DFT results

We ran Boltzmann equation in PET-MAD, on a structure that the potential relaxed and DFT didn't on tetragonal BeZnTe2 in P-4m2 (temperature: 300) and found that its MLIP-BTE ⟨κ_lat⟩ at 300 K is 17.49 W/mK, its MLIP-BTE average κ_lat at 300 K with no isotope scattering is 19.33 W/mK, its phonon ⟨Γ/ω⟩ at 300 K (MLIP, BTE) is 0.72 %, its MLIP-BTE fraction of phonon thermal conductivity arising from intermode tunneling at 300 K is 1.20 %, its fraction of the scattering of heat-carrying phonons arising from four-phonon (4ph) processes at 300 K in a Boltzmann transport calculation with a machine learning interatomic potential (MLIP) is 11.0 % and its cutoff MFP giving half of the total lattice thermal conductivity at 300 K by the BTE with a machine-learned force field is 231.5 nm.
Experimentally, AlYO3 (Pnma) has a thermal conductivity of 11 W/(m K) (orthorhombic, single crystal, 300 K, undoped). We ran Boltzmann equation in PET-MAD, on a structure that the potential relaxed and DFT didn't on orthorhombic AlYO3 in Pnma (temperature: 300, grain: 20) and found that its MLIP-BTE ⟨κ_lat⟩ at 300 K is 9.69 W/mK, its MLIP-BTE average κ_lat at 300 K with no isotope scattering is 9.69 W/mK, its phonon ⟨Γ/ω⟩ at 300 K (MLIP, BTE) is 1.50 %, its MLIP-BTE fraction of phonon thermal conductivity arising from intermode tunneling at 300 K is 6.00 %, its fraction of the scattering of heat-carrying phonons arising from four-phonon (4ph) processes at 300 K in a Boltzmann transport calculation with a machine learning interatomic potential (MLIP) is 3.0 % and its cutoff MFP giving half of the total lattice thermal conductivity at 300 K by the BTE with a machine-learned force field is 41.0 nm.
When orthorhombic Pd3CuO4 in Pnnm (temperature: 300) is calculated with Boltzmann equation in PET-MAD, on a structure that the potential relaxed and DFT didn't, the MLIP-BTE ⟨κ_lat⟩ at 300 K is 35.54 W/mK, the κph at 300 K along the most thermally conductive direction, from the BTE using a machine learning potential (MLP) is 39.19 W/mK, the Boltzmann-transport lattice thermal conductivity κl along the poorest-conducting direction at 300 K from a machine-learned force field is 32.73 W/mK, the lattice thermal conductivity anisotropy ratio κ_max/κ_min at 300 K (BTE, machine-learned potential) is 1.20, the MLIP-BTE average κ_lat at 300 K with no isotope scattering is 37.78 W/mK and the phonon ⟨Γ/ω⟩ at 300 K (MLIP, BTE) is 0.68 %.
When TiO2 (rutile, P42/mnm) is measured, the thermal conductivity is 8.3 W/(m K) (ceramic, 298 K). We ran Boltzmann equation in PET-MAD, on a structure that the potential relaxed and DFT didn't on tetragonal TiO2 in I41/amd (temperature: 300) and found that its MLIP-BTE ⟨κ_lat⟩ at 300 K is 8.92 W/mK, its κph at 300 K along the most thermally conductive direction, from the BTE using a machine learning potential (MLP) is 10.46 W/mK, its Boltzmann-transport lattice thermal conductivity κl along the poorest-conducting direction at 300 K from a machine-learned force field is 5.86 W/mK, its lattice thermal conductivity anisotropy ratio κ_max/κ_min at 300 K (BTE, machine-learned potential) is 1.79, its MLIP-BTE average κ_lat at 300 K with no isotope scattering is 8.95 W/mK and its phonon ⟨Γ/ω⟩ at 300 K (MLIP, BTE) is 4.21 %.
We ran Boltzmann equation in PET-OMat, on a structure that the potential relaxed and DFT didn't on orthorhombic MnMgF4 in Cmmm (temperature: 300) and found that its MLIP-BTE ⟨κ_lat⟩ at 300 K is 9.63 W/mK, its κph at 300 K along the most thermally conductive direction, from the BTE using a machine learning potential (MLP) is 12.93 W/mK, its Boltzmann-transport lattice thermal conductivity κl along the poorest-conducting direction at 300 K from a machine-learned force field is 7.31 W/mK, its lattice thermal conductivity anisotropy ratio κ_max/κ_min at 300 K (BTE, machine-learned potential) is 1.77, its MLIP-BTE average κ_lat at 300 K with no isotope scattering is 9.66 W/mK and its phonon ⟨Γ/ω⟩ at 300 K (MLIP, BTE) is 2.33 %.